## monoclinic CdHfSiO5 (C2/c, #15)
HSE06 hybrid DFT results
computed lowest direct bandgap: 4.69 eV
computed E_gap with SO coupling: 4.62 eV
computed minimum vertical band gap in the presence of SOC: 4.68 eV

## monoclinic Mg5NiO6 (C2/m, #12)
GW (G0W0@r2SCAN) results
computed bandgap: 6.00 eV

## (11-20) rhombohedral TaMo6 surface (R-3, #148), film 5.9 angstroms in thickness
r2SCAN+SOC results
density of electronic states g(E) within roughly 0.2 eV on either side of the Fermi level: 1.117 states/eV per atom

## monoclinic Li3Ce2MnS6 (C2/m, #12)
r2SCAN meta-GGA results
cerium site moment: 0.60 μ_B
manganese site moment: 4.40 μ_B

## trigonal K2VS2F (P-3m1, #164)
r2SCAN+rVV10 results
enthalpy of formation: -1.88 eV/atom

## tetragonal Sc2Sb (I4/mmm, #139)
r2SCAN meta-GGA results
antimony site moment: -0.03 μ_B

## Sc3Pt2Sn3 (P-62m)
r2SCAN meta-GGA results
density of states at the Fermi energy: 0.44 per eV per atom

## monoclinic RbAgMnCl6 (C2, #5)
HSE06 hybrid DFT results
computed bandgap: 1.64 eV

## tetragonal MgMnSn (P4/nmm, #129)
r2SCAN meta-GGA results
elastic constant C11: 108 GPa
elastic constant C12: 22.1 GPa
elastic constant C13: 30.2 GPa
elastic constant C33: 108 GPa
elastic constant C44: 23.5 GPa
elastic constant C66: 26.2 GPa

## trigonal ScInWO6 (P-31c, #163)
r2SCAN meta-GGA results
atomic volume: 11.9 Å3/atom

## largely disordered Ba3Ta on an Al2O3 substrate
r2SCAN meta-GGA results
remark: a learned potential made the glass; this method failed its lab check
effective gate work function φm,eff: 2.941 eV

## monoclinic Mn2Ir (C2/m, #12), under 3 GPa pressure
r2SCAN meta-GGA results
a: 9.229 Å
cell parameter along the b axis: 2.606 Å
unit cell dimension c: 6.037 Å
ρ: 14.29 g/cm^3
mean distance to the closest neighbouring atom: 2.418 Å
minimum first-shell coordination distance d_min of Mn: 2.345 Å

## Cs2KMn(CN)6 (P21/c)
r2SCAN meta-GGA results
shear elastic modulus: 5.2 GPa
E-modulus: 14.1 GPa
Poisson's ratio σ: 0.35
ρ: 2.42 g/cm^3
incompressibility K: 15.7 GPa
elastic anisotropy index Aᵁ: 0.89

## tetragonal YCo4B4 (P4_2/nmc, #137)
r2SCAN meta-GGA results
bulk elastic modulus: 235 GPa

## tetragonal Ba2AuAl4Ge3 (P-4m2, #115)
r2SCAN meta-GGA results
Ba-5d N(EF) per eV per Ba atom: 0.28
Au-5d N(EF) per eV per Au atom: 0.046
Al-3p N(EF) per eV per Al atom: 0.21
Ge-4s N(EF) per eV per Ge atom: 0.046
Ge-4p N(EF) per eV per Ge atom: 0.11

## Au2O3 (Fdd2), Nd on Au's site, in equilibrium with the phases into which the crystal would decompose
r2SCAN with HSE06 band edges results
formation energy with the Fermi level at midgap: 1.44 eV

## tetragonal DyPS4 (I4_1/acd, #142), sulfur vacancy defect (VS), Wyckoff position 32g (0.09, 0.11, 0.0)
r2SCAN with HSE06 band edges results
remark: further charges may be stable
FWHM at 300 K of the luminescence from electron capture by a centre of charge +1: 0.57 eV

## Na2CuCoSe2 (Pmma), double counting: fixed, bands: r2scan, kelvin: 600
r2SCAN+DMFT at 600 K with a fixed double counting results
minimum of the magnetic-ion character at the VBM and at the CBM (DMFT, 0 if gapless or if the gap is set by a wide band): 46 %

## Y3VO5(OH)3 (P21/m), (10-1) surface, ending in Y over O3H2, from the bulk band edges
HSE06 hybrid DFT results
surface ionisation energy: 4.73 eV

## (110) orthorhombic Cd2ZnSe2S surface (Cmc2_1, #36), terminated by ZnS over CdSe
r2SCAN+rVV10 results
surface energy: 0.51 J/m2

## cubic TiVWMn (F-43m, #216)
r2SCAN meta-GGA results
magnetisation μ0M: 0.37 T
DOS spin polarization at EF: -76 %

## RaAl2Sn2 (I4/mmm)
HSE06 hybrid DFT results
computed bandgap: 0.00 eV

## interface between BePd and InAlAs2 (001)
r2SCAN meta-GGA results
γ_int: 0.59 J/m2

## trigonal Ba3U2VO9 (P-3m1, #164)
r2SCAN+U results
E_hull: 7 meV atom⁻¹
ρ: 7.63 g/cm^3